First-principles data

Calculations on a sheet of Pb2SeTe with HSE06 yield a freestanding-film absorptance A(589 nm) of 19.00 % and a freestanding-film absorptance A(193 nm) of 7.141 %.